- Li₂VF₅ in C2/c, #15: r²SCAN+U, quasi-harmonic to first order r2SCAN+U mean linear CTE at room temperature 26.2 ppm/K, average Grüneisen parameter at room temperature (r2SCAN+U) 1.32, thermal pressure coefficient (∂P/∂T)_V at room temperature (r2SCAN+U) 4.23 MPa/K, lattice thermal expansion coefficient d(ln a)/dT at room temperature (r²SCAN+U) 39.2 ppm/K, r2SCAN+U linear CTE along b at room temperature 17.7 ppm/K, coefficient of linear thermal expansion (CLTE) in the c direction at room temperature from r2SCAN with a Hubbard U correction 24.5 ppm/K